Calculated properties

Cs2Bi2MnS5 (space group Pnma) was studied in r2SCAN, where its mean combined spin moment of each Mn atom and the polarization it induces equals 4.91 Bohr magnetons.

ZrMg5Sc2 (space group No. 38) was studied in r2SCAN, where its mean combined spin moment of each Zr atom and the polarization it induces equals 0.53 Bohr magnetons.

ScZr3Ti2 (space group P-62m) was studied in r2SCAN (remark: The state that began with all its spins parallel has lost its moments, and lies 25 meV per spin above this order in r2SCAN, which is far less than parallel spins do in the model. So its spins don't follow the model, and none of these values can be relied on), where its mean combined spin moment of each Ti atom and the polarization it induces equals 0.76 Bohr magnetons.

ZrMnBa2S5 (space group No. 36) was studied in r2SCAN, where its mean combined spin moment of each Mn atom and the polarization it induces equals 4.91 Bohr magnetons.